Computed values

[r²SCAN] tetragonal GdCdSn2 [P4/mmm]: V_zz at the Gd nucleus = -1.74 ×10²¹ V/m², η_Q(Gd) = 0.00, size of the Gd NMR quadrupolar coupling C_Q = 53.3 MHz, highest Gd NQR frequency = 26.6 MHz, V_zz at the Cd nucleus = 3.62 ×10²¹ V/m², η_Q(Cd) = 0.00
[r²SCAN] tetragonal BaNd2In2O7 [P4_2/mnm] (remark: 4f levels left out): convex hull distance ΔE_hull = 0.0 meV/atom, D_calc = 7.10 g/cm³
[GGA-PBEsol] trigonal In4Al2AsSb5 [P3m1], +1% (0001) biaxial strain: lowest zone-center optical phonon frequency (negative if imaginary) = 24.20 1/cm
[r2SCAN+rVV10] tetragonal NpOI [P4/nmm]: shortest Np–O distance = 2.33 angstrom, shortest Np–I distance = 3.40 angstrom
[mBEEF] InAl3Sb4 [P-43m]: atomic volume = 30.7 Å^3/atom
[r²SCAN] CuAuSn [I4/mmm]: vibrational contribution to the free energy at 50 K = 17 meV/atom, vibrational contribution to the free energy at 100 K = 9 meV/atom, vibrational contribution to the free energy at 200 K = -21 meV/atom, vibrational contribution to the free energy at 298 K = -64 meV/atom, vibrational contribution to the free energy at 600 K = -238 meV/atom, vibrational contribution to the free energy at 1000 K = -529 meV/atom
[r2SCAN+rVV10] LiBaSb [P63/mmc], neutral Ba vacancy: change in total cell magnetization due to one vacancy = 0.00 μ_B
[r2SCAN+rVV10] trigonal BiSn4Te7 [P-3m1]: 400–700 nm absorption cross section per volume of a sphere in water in the small-particle limit = 9.6 μm²/μm³, 700–1350 nm absorption cross section per volume of a sphere in water in the small-particle limit = 4.5 μm²/μm³